Computed values

## W2Co3Rh3 (space group Pm)
DFT (r2SCAN) results
modulus of elasticity in shear: 129 GPa
Young's modulus E: 333 GPa
Poisson ratio (ν): 0.29
crystallographic density D_x: 13.6 g/cm^3
modulus of hydrostatic compression: 265 GPa
universal anisotropy index (5G_V/G_R + K_V/K_R − 6): 0.19

## Nb5H4 (space group I4/m, #87)
DFT (r2SCAN) results
avg. Bader vol. (Nb): 16.6 Å^3
avg. Bader vol. (H): 4.7 Å^3

## La4PtSi3 (space group Pmm2)
DFT (r2SCAN) results
mean atomic volume: 26.1 Å³/atom

## CaHg2Cd2O4(OH)Cl (space group P63mc, #186)
HSE06+D3 results
computed minimum vertical gap between the valence and conduction bands: 2.36 eV
computed E_g (with SOC): 2.37 eV
crystallographic density D_x: 6.72 g/cm^3
formation energy with respect to competing phases: 23 meV per atom

## Ti3SeBr4Cl3 (space group P3, #143)
r2SCAN+U+rVV10 results
mean atoms-in-molecules (AIM) charge on Ti: 1.79 e
mean atoms-in-molecules (AIM) charge on Se: -0.95 e
mean atoms-in-molecules (AIM) charge on Br: -0.61 e
mean atoms-in-molecules (AIM) charge on Cl: -0.67 e

## SrAl2 (space group P6/mmm)
DFT (PBEsol) results
mean atomic volume: 25.6 Å³/atom

## AlB4N4P (space group R3m, #160)
DFT (r2SCAN) results
softest optical mode frequency at q = 0 (negative if unstable): 170.8 1/cm

## cuprite Cu2O, interstitial nickel (Ni(i)) diffusion, charge state 0
RPA+ on HSE06's orbitals results
remark: At the highest saddle the closed shell isn't the lowest electronic state; In earlier runs, with structures that HSE06 relaxed itself, its barrier was 0.75 eV, so r2SCAN's may not suit this or the later methods; this method missed its lab check
migration energy for three-dimensional diffusion: 0.99 eV

## RhPtZnAl (space group F-43m, #216)
DFT (r2SCAN) results
unscreened plasma energy of the conduction electrons: 5.73 eV
first (lowest) plasmon energy: 19.75 eV
Q_LSP (−ε′/ε″) at 633 nm: 0.13
percentage of solar radiation absorbed by an opaque slab: 43 %
light transmittance τ_v of a 10 nm layer: 34 %
interband ε_2 averaged over 800–2500 nm: 21

## LaPtAs (space group I41md, #109)
DFT (r2SCAN) results
d_NN(Pt–As): 2.48 Å
d_NN(La–As): 3.25 Å

## I-42d CuGaS2(110) on Pnma GeSe(001)
r2SCAN+rVV10 with HSE06 band edges results
hole barrier from CuGaS2 into GeSe: -0.37 eV
electron barrier from GeSe into CuGaS2: 0.48 eV

## CdI2-type HfTe2
vdW-DF-cx results
P-wave velocity: 2.76 km/s
v_T: 1.70 km/s
Debye temperature T_D: 179 K

## KBiTiVO6 (space group Pma2)
DFT (r2SCAN) results
ΔH_f: -2.47 eV atom⁻¹

## AgMg2AlTe4 (space group I-42m), at 1.5 GPa
OFR2 results
mean atomic volume: 30.4 Å³/atom

## SbTe3 (space group C2/m, #12)
r2SCAN+rVV10 results
electronic density of states N(E_F) with SO coupling: 0.56 per eV per atom

## RuNi4Pd (space group P4/mmm)
DFT (PBEsol) results
mean atomic volume: 11.6 Å³/atom

## Cu2Cd0.667Mg0.333SiSe4 (space group Pmn21, #31), random solid solution
DFT (r2SCAN) results
ΔE_mix: 0.3 meV per atom
interaction parameter Ω: 0.010 eV per shared site
crystallographic density D_x: 5.17 g/cm^3
relative volume deviation from Vegard's law: 0.0 %

## Mo2O3 (space group P6322, #182), double counting: following, kelvin: 600
r2SCAN+DMFT at 600 K results
proportion of states on the magnetic ions at the poorer edge of the DMFT band gap, defined as 0 if the gap is absent or set by a broad band: 0.00 %

## amorphous Hf65Zr22Al7Sc6 oxide
r2SCAN+rVV10 results
remark: a learned potential made the glass
dens.: 8.037 g/cm^3
elastic modulus: 146 GPa
mean coordination of the cations: 6.35
average bond distance: 2.101 Å
formation energy: -3.68 eV atom⁻¹

## ScMg6Ag (space group P4/mmm, #123)
DFT (r2SCAN) results
Sc-3d N(E_F) per eV per Sc atom: 1.51
Ag-4d N(E_F) per eV per Ag atom: 0.030

## CdI2-type HfSe2
PET-OMat-S+D3(BJ) (machine-learned potential) results
mean atomic volume: 24.3 Å³/atom

## MgTiMo(PO4)3 (space group R3c, #161)
r2SCAN+U results
C11: 213 GPa
C12: 116 GPa
C13: 88.7 GPa
C33: 167 GPa
C44: 55.4 GPa
C14: 2.7 GPa

## Y2AgCuO4 (space group P-6m2, #187), (0001) surface plane, outermost layer half a plane of Ag, subsurface O
DFT (r2SCAN) results
E_surf: 1.15 J/m^2

## AuAlSSe (space group I212121, #24)
DFT (PBEsol) results
CBM effective mass: 0.12 m0